formula  space group  method  result
La2Rh6P  Fm-3m  r2SCAN  unit cell volume (Z = 4) 620.6 Å³
BaY2S4  Pnma  r2SCAN+rVV10  volume of the conventional unit cell (Z = 4) 713.7 Å³